| compound | symmetry | method | total moment μ_tot [μB per formula unit] |
|---|---|---|---|
| Pb4PdS4 | R3m, No. 160 | rev-vdW-DF2 | 0.00 |